Calculated properties

Compound  Symmetry  System  Theory  Result
lithium uranium chloride Li2UCl6  P-31m, #162  -  r2SCAN+U  magnetisation 0.11 T
BaAgZn6 intermetallic  P4/mmm, #123  -  PBEsol+D3  density of states within about 0.2 eV of the Fermi level 0.499 states/eV per atom
ZrInZn2  P4/mmm  -  LDA  formation energy -0.4 eV/atom
Nb3Al5 intermetallic  P4/mmm, #123  -  MS-PBEl  density of states within about 0.4 eV of the Fermi level 0.428 states/eV per atom
Ti3Ru intermetallic  Immm, #71  -  optB88-vdW  density of states within about 0.2 eV of the Fermi level 1.123 states/eV per atom; mean Fermi velocity 2.657 10⁵ m/s
Pr2Zn5Pb intermetallic  Cmcm, #63  -  r²SCAN  wavelength (dip in reflectance) 610 nm; reflectance (dip in reflectance) 49 %
magnesium zinc selenide MgZnSe2  I-42d, #122  Ni incorporated on the Mg sublattice (NiMg), in the growth that favours it most  r2SCAN+rVV10 with HSE06 band edges  formation energy with Fermi level at valence band top (charge +2) 0.82 eV; formation energy with Fermi level at valence band top (charge +1) 0.11 eV; formation energy with Fermi level at valence band top (charge 0) 0.59 eV; formation energy with Fermi level at valence band top (charge -1) 2.87 eV; formation energy with Fermi level at valence band top (charge -2) 6.61 eV
potassium palladium plutonium selenide KPdPu2Se4  Cmcm, #63  -  r2SCAN+rVV10  volume 26 Å³/atom